DFT results

Ca2RhCuGa [Imm2], at 2 GPa by LDA -> mean atomic volume 18.7 Å³/atom
Lu$_3$SnC [Pm$\bar{3}$m], Mössbauer hyperfine parameters of 119Sn by r²SCAN -> Sn Mössbauer isomer shift with respect to CaSnO$_3$ or SnO$_2$ 1.57 mm/s, quadrupole splitting ΔE$_Q$ of Sn 0.00 mm/s
BaCr(PO4)2 [C2/m], at 300 K by r2SCAN+U -> lattice thermal conductivity along the a axis 2.8 W/mK, lattice thermal conductivity along [010] 4.7 W/mK, c-axis phonon thermal conductivity k$_{ph}$ 2.3 W/mK
Sr2Ag4Zn5 [Fmmm] by r²SCAN -> ε″ (interband, 0.5 eV) 77, ε″ (interband, 0.75 eV) 42, ε″ (interband, 1 eV) 27, ε″ (interband, 1.25 eV) 16, ε″ (interband, 1.5 eV) 15, ε″ (interband, 2 eV) 13
La$_3$Mg$_3$PdIn$_2$ [P$\bar{6}$2m] by r²SCAN -> ω$_p$ 2.51 eV, Fermi velocity v$_F$ (rms) 2.86 ×10⁵ m/s, product of electrical resistivity ρ and carrier mean free path λ 25.5 ×10⁻¹⁶ Ω m², lowest plasma frequency ω$_p$ 2.45 eV, largest intraband plasma frequency 2.61 eV, ρ$_{0λ}$ along the best axis 24.4 ×10⁻¹⁶ Ω m²
AgF$_3$ [Im$\bar{3}$] by r2SCAN shifted to the HSE06 gap -> n$_∞$ 3.20, electronic dielectric constant 10.2, n(589 nm) 5.39, photon energy at which the direct absorption coefficient reaches 1 μm⁻¹ 2.32 eV, calculated blueshift of the absorption onset from the bandgap 0.31 eV, photon energy at which the direct absorption coefficient reaches 10 μm⁻¹ 2.32 eV
Zr$_6$RuIn$_2$ [P$\bar{6}$2m] by r²SCAN -> Zr 4d partial density of states at the Fermi level per eV per Zr atom 1.22, Ru 4d partial density of states at the Fermi level per eV per Ru atom 0.46, In 5s partial density of states at the Fermi level per eV per In atom 0.023, In 5p partial density of states at the Fermi level per eV per In atom 0.34
AlIn$_3$B$_4$Sb$_6$As$_2$ [Cm] by r2SCAN+rVV10 -> mean In–neighbor distance (4 nearest neighbors) 2.654 Å, mean Al–neighbor distance (4 nearest neighbors) 2.602 Å